formula, space group, theory, volume per atom [Å³ per atom]
BiTi2TaP6O24, R3, r²SCANh, 13.6
KAg11V4O16, Pbca, HSE06+D3, 14.1